formula & theory & remark & mass density ρ$_m$ [g/cm^3] \\
\hline
glassy Al$_{0.75}$P$_{0.25}$O$_{1.75}$ & r²SCAN+rVV10 & a learned potential made the glass & 2.92 \\